Computed values

PBEsol gives Ti₂Si (I4/mcm) a shear modulus μ of 106 GPa and a modulus of elasticity of 257 GPa.
r2SCAN predicts that Sc₂Ni₃Ru (P6₃/mmc) has a V_zz at the Sc nucleus of 0.85 ×10²¹ V/m², an asymmetry parameter η of the Sc EFG tensor of 0.00, a magnitude of C_Q(Sc) of 4.50 MHz, a highest pure quadrupole resonance frequency of scandium of 0.964 MHz, a V_zz at the Ni nucleus of -1.90 ×10²¹ V/m² and an asymmetry parameter η of the Ni EFG tensor of 0.01.
r2SCAN gives K₄LiCu₃F₁₂ (Im3̄m) a net magnetic moment μ of 0.00 μB per atom.
r2SCAN+rVV10 predicts that Y5Bi4P (I4/m) has a reflection dip wavelength λ_dip of 430 nm and a reflectance at the local minimum of the reflection spectrum of 39 %.
r2SCAN gives La2Rh3AgSb4 (P-4m2) a ρ of 8.73 g/cm³.
PBEsol gives Mg2ZnCdHf2O8 (Imm2) (remark: without LO-TO splitting) a highest phonon wavenumber at q = 0 (without LO–TO splitting) of 679 cm^-1.
r2SCAN+rVV10 predicts that MgIn₅Te₈ (C2) has a V_zz at the Mg nucleus of 0.13 ×10²¹ V/m², an asymmetry parameter η of the Mg EFG tensor of 0.54, a magnitude of C_Q(Mg) of 0.611 MHz and a highest pure quadrupole resonance frequency of magnesium of 0.174 MHz.
r2SCAN+rVV10 with HSE06 band edges gives Gd on the Na site (Gd_Na) in NaBr·2H₂O (P2₁/c) (remark: further charges may be stable) a zero-phonon transition energy for hole capture by the q = +1 defect of 4.11 eV, a reorganization energy for hole capture by the q = +1 defect of 1.32 eV, an average vibrational quantum for hole capture by a center of charge +1 of 115 meV, a classical hole capture barrier (q = +1) of 1.47 eV, an emission peak energy for radiative hole capture in charge state +1 of 2.79 eV and a free-to-bound emission linewidth at 300 K (hole capture in charge state +1) of 0.93 eV.
r2SCAN predicts that K₂BaCd₂H₈ (R3̄m) has a volume of 16.5 Å3/atom.
HSE06 gives Ta₂Si (I4/mcm) a min. optical phonon freq. at Γ (imag. as negative) of 103.7 cm^-1.
r2SCAN predicts that FeAsP (Pmn2₁) has a d_NN(Fe–P) of 2.23 Å and a d_NN(Fe–As) of 2.36 Å.
r2SCAN+rVV10 gives BaAg₈Se₆ (R3̄) a calculated electronic band gap of 0.00 eV.
HSE06 gives Ca₃AsP (C2/c) a calculated electronic band gap of 1.80 eV.
HSE06 predicts that C11H18O3S2 (C2) has a calculated electronic band gap of 4.20 eV.
r2SCAN gives Zr₂ON₂ (P1) a second-order elastic constant C11 of 356 GPa, a second-order elastic constant C12 of 145 GPa, a second-order elastic constant C13 of 143 GPa, a second-order elastic constant C22 of 346 GPa, a second-order elastic constant C23 of 142 GPa and a second-order elastic constant C33 of 344 GPa.
r2SCAN predicts that the (100) surface plane of half-Heusler TmNiBi (terminated by half a plane of Ni over TmBi, from the bulk band edges) (remark: 4f levels left out) has a surface ionization energy of 3.61 eV.
r2SCAN gives Li₂PbTa₂O₇ (I4/mmm) a d_NN(Ta–O) of 1.87 Å, a d_NN(Li–O) of 2.06 Å and a d_NN(Pb–O) of 2.79 Å.
r2SCAN gives Bi₂SiO₅ (C2/c) a one-dimensional r.m.s. amplitude of vibration of bismuth atoms at 298 K of 0.099 Å, a one-dimensional r.m.s. amplitude of vibration of silicon atoms at 298 K of 0.088 Å and a one-dimensional r.m.s. amplitude of vibration of oxygen atoms at 298 K of 0.126 Å.
r2SCAN gives Y₂Pt₄AuSi₃ (P4̄m2) a 400–700 nm absorption cross section per volume of a sphere in water in the small-particle limit of 22 μm²/μm³ and a 700–1350 nm absorption cross section per volume of a sphere in water in the small-particle limit of 6.2 μm²/μm³.
r2SCAN predicts that Y3MgO (Pm-3m) has a shear modulus μ of 52.6 GPa, a modulus of elasticity of 128 GPa, a lateral contraction ratio ν of 0.21, a ρ of 4.51 g/cm³, a B of 73.9 GPa and a universal elastic anisotropy (A_U) of 0.12.
r2SCAN gives RuO₃ (P6₃22) an E_form of -0.83 eV atom⁻¹.
r2SCAN predicts that CsKGe₂ (P23) has a net magnetic moment μ of 0.00 μB per atom.
r2SCAN predicts that AgIn2Sn (P-3m1) has a volume of 25.8 Å3/atom.
r2SCAN+rVV10 predicts that C₂₂H₃₂MnN₁₂O₁₀ (P1̄) has a Weiss temperature of -0.10 K.